With r²SCAN, we obtain for Cs₂ScU₃O₁₂ (R3̄m) a states at the Fermi level per eV per atom of its element (Sc 3d) of 0.036, a states at the Fermi level per eV per atom of its element (U 6d) of 0.009, a states at the Fermi level per eV per atom of its element (U 5f) of 0.27 and a states at the Fermi level per eV per atom of its element (O 2p) of 0.51. Calculations on Hf₅Fe₃ (P4/mmm) with r²SCAN yield a plasma frequency of 3.23 eV, a rms Fermi velocity of 3.35 ×10⁵ m/s, a resistivity times mean free path of 18.6 ×10⁻¹⁶ Ω m², a lowest plasma frequency of 2.48 eV, a highest plasma frequency of 3.55 eV and a resistivity times mean free path along best axis of 15.7 ×10⁻¹⁶ Ω m². With r²SCAN, we obtain for YbMn₂Si₂ (I4/mmm) (remark: metallic, and in good metals electrons carry most of the heat) a bulk over shear modulus of 1.27, a longitudinal sound speed of 4.91 km/s, a transverse sound speed of 3.04 km/s, a mean sound speed of 3.35 km/s, a Debye temperature of 391 K and a minimum lattice thermal conductivity of 0.94 W/(m K). Calculations on Cs2GeClBr3 (Immm) (-2% biaxial strain in the (001) plane) with HSE06 yield a lattice constant a of 5.228 Å, a lattice constant b of 5.439 Å, a lattice constant c of 18.31 Å, a density of 3.913 g/cm³, a mean distance to the nearest neighbour of 3.004 Å and a shortest distance from Cl to its first shell of neighbours of 2.614 Å. Calculations on the a-ZrO₂–W₃Os interface with r2SCAN with HSE06 band edges (remark: a learned potential made the glass; doubtful) yield a hole barrier of 3.743 eV. Calculations on Ti6MoSb2 (P-62m) with r²SCAN yield a bulk modulus of 122 GPa. With r2SCAN, with independent particles, we obtain for SrPdGa₃ (Cmcm) a film's extinction coefficient k at 193 nm of 1.81 and a film's refractive index n at 193 nm of 1.12. With r²SCAN, we obtain for Cu₃Sn (Cmcm) a colour CIELAB (L*) of 79, a colour CIELAB (a*) of -2, a colour CIELAB (b*) of -5 and a colour CIELAB (C*) of 6.